At the r²SCAN level, monoclinic La₅O₄(SeO₃)₂Br₃ [C2/m] shows a calculated band gap of 4.01 eV.

At the r²SCAN level, Y4SiTe3 [P2/c] shows a shear modulus of 37 GPa and an elastic modulus of 93 GPa.